First-principles data

ZrSe<sub>2</sub>O<sub>8</sub> (Pnma, orthorhombic)
functional: DFT-r2SCAN
average volume of zirconium atoms by Bader partitioning: 10.1 Å^3
average volume of selenium atoms by Bader partitioning: 8.0 Å^3
average volume of oxygen atoms by Bader partitioning: 14.8 Å^3

Al<sub>8</sub>YCa<sub>3</sub> (P3m1, trigonal)
functional: DFT-r2SCAN
average volume of calcium atoms by Bader partitioning: 14.4 Å^3
average volume of yttrium atoms by Bader partitioning: 17.9 Å^3
average volume of aluminum atoms by Bader partitioning: 23.8 Å^3

PbLiRbBr<sub>4</sub> (P2<sub>1</sub>/m, monoclinic)
functional: r2SCAN+rVV10
average volume of rubidium atoms by Bader partitioning: 29.4 Å^3
average volume of lithium atoms by Bader partitioning: 3.5 Å^3
average volume of lead atoms by Bader partitioning: 25.2 Å^3
average volume of bromine atoms by Bader partitioning: 40.3 Å^3

Pd<sub>3</sub>MnTe<sub>8</sub> (C2/m, monoclinic)
functional: r2SCAN+rVV10
average volume of manganese atoms by Bader partitioning: 12.7 Å^3
average volume of palladium atoms by Bader partitioning: 18.2 Å^3
average volume of tellurium atoms by Bader partitioning: 29.0 Å^3